Computed values

intermetallic Sr4Ir2In3 in C2/m by DFT-r2SCAN -> absorption of a small sphere in water (400 to 700 nm) 24 μm²/μm³, absorption of a small sphere in water (700 to 1350 nm) 6.7 μm²/μm³
intermetallic Sr2LaMg2In2 in R-3m by DFT-r2SCAN -> absorption of a small sphere in water (400 to 700 nm) 27 μm²/μm³, absorption of a small sphere in water (700 to 1350 nm) 6.4 μm²/μm³
intermetallic HfTa2Ga in Cmcm by DFT-r2SCAN -> absorption of a small sphere in water (400 to 700 nm) 17 μm²/μm³, absorption of a small sphere in water (700 to 1350 nm) 5.2 μm²/μm³
intermetallic V3MnRu2 in P4/mmm by DFT-r2SCAN -> absorption of a small sphere in water (400 to 700 nm) 8.3 μm²/μm³, absorption of a small sphere in water (700 to 1350 nm) 4.4 μm²/μm³
vanadium molybdenum boride V2MoB4 in Immm by DFT-r2SCAN -> absorption of a small sphere in water (400 to 700 nm) 14 μm²/μm³, absorption of a small sphere in water (700 to 1350 nm) 4.9 μm²/μm³
palladium platinum boride Pd4Pt2B in Fddd by DFT-r2SCAN -> absorption of a small sphere in water (400 to 700 nm) 20 μm²/μm³, absorption of a small sphere in water (700 to 1350 nm) 4.0 μm²/μm³
NbSn5 in Pmma by DFT-r2SCAN -> absorption of a small sphere in water (400 to 700 nm) 8.5 μm²/μm³, absorption of a small sphere in water (700 to 1350 nm) 2.5 μm²/μm³
Ba5Al5Sn in P-6m2 by DFT-r2SCAN -> absorption of a small sphere in water (400 to 700 nm) 15 μm²/μm³, absorption of a small sphere in water (700 to 1350 nm) 5.0 μm²/μm³
intermetallic Ti2Zn2Al7 in C2/m by DFT-r2SCAN -> absorption of a small sphere in water (400 to 700 nm) 12 μm²/μm³, absorption of a small sphere in water (700 to 1350 nm) 4.0 μm²/μm³
Pd3Au2Zn in Cmmm by DFT-r2SCAN -> absorption of a small sphere in water (400 to 700 nm) 20 μm²/μm³, absorption of a small sphere in water (700 to 1350 nm) 4.9 μm²/μm³
Ag2InSiTe4 in Fmm2 by r2SCAN+rVV10 -> absorption of a small sphere in water (400 to 700 nm) 7.5 μm²/μm³, absorption of a small sphere in water (700 to 1350 nm) 7.6 μm²/μm³
intermetallic ScHf3Pd4 in Pm by DFT-r2SCAN -> absorption of a small sphere in water (400 to 700 nm) 19 μm²/μm³, absorption of a small sphere in water (700 to 1350 nm) 6.2 μm²/μm³